MgMo0.25Cr0.75O4 (C2/m), disordered solid solution by r2SCAN => heat of mixing 2.0 meV atom⁻¹, interaction parameter of mixing Ω_mix 0.065 eV per shared site, volumetric mass density 3.33 g/cc, unit-cell volume increase over the Vegard value -0.1 %